Calculated properties

BaSc2SnO6 (space group R32)
functional: DFT-PBEsol
cell volume V (hexagonal axes): 398.1 Å³
number of formula units Z: 3
volume per atom: 13.27 Å³

intermetallic ThFe$_2$Al$_3$ (space group Cmmm, No. 65)
functional: DFT (r2SCAN)
cell volume V (Z = 2): 205.6 Å³